DFT results

1. Ti2Co3IrPt2 in C2/m, monoclinic: r2SCAN meta-GGA (remark: doubtful) unit cell volume 215.9 Å³, number of atoms in the cell 16
2. MgPd2Ga5 in Immm, orthorhombic: r2SCAN meta-GGA unit cell volume 270.6 Å³, number of atoms in the cell 16, volume per atom 16.91 Å³
3. wurtzite GaAs in P63mc, hexagonal: DFT-LDA unit cell volume (Z = 2) 89.84 Å³
4. Pb4SnS3Se2 in Imm2: HSE06 hybrid DFT unit cell volume 546.6 Å³, number of formula units Z 2
5. In3BN4 in Imm2, orthorhombic: HSE06 hybrid DFT unit cell volume 212.8 Å³, number of formula units Z 2
6. InGa3P2Sb2 in P3m1, trigonal: r2SCAN meta-GGA unit cell volume 206.9 Å³, number of formula units Z 1
7. Ga3Al2As5 in I-4m2: DFT (PBEsol) unit cell volume (20 atoms) 455.7 Å³
8. Eu2CuAu3Sn4 in C222, orthorhombic: PET-OMat-S (machine-learned potential) unit cell volume (Z = 2) 497.3 Å³
9. NbPdNi2Si4 in Pm, monoclinic: DFT (PBEsol) unit cell volume 105.1 Å³, number of atoms in the cell 8
10. Hf2GeSiO8 in C2/m, monoclinic: SevenNet-0+D3(BJ) (machine-learned potential) unit cell volume (24 atoms) 254.1 Å³
11. In2Se in Cmcm, orthorhombic: r2SCAN meta-GGA unit cell volume (Z = 4) 322.0 Å³
12. Rb2LaYO4 in P2/m, monoclinic: SevenNet-0+D3(BJ) (machine-learned potential) unit cell volume (Z = 1) 146.6 Å³
13. CsMg4PAs2 in P4/mmm, tetragonal: DFT (PBEsol) unit cell volume 205.3 Å³, number of formula units Z 1, volume per atom 25.66 Å³
14. Lu3Mg2GaGe2O12 in I41/a, tetragonal: r2SCAN meta-GGA unit cell volume 1829 Å³, number of formula units Z 8
15. BaAs2 in C2/c, monoclinic: HSE06 hybrid DFT unit cell volume 343.7 Å³, number of atoms in the cell 12
16. half-Heusler HfCoBi in F-43m, cubic: r²SCAN+rVV10 unit cell volume (12 atoms) 230.0 Å³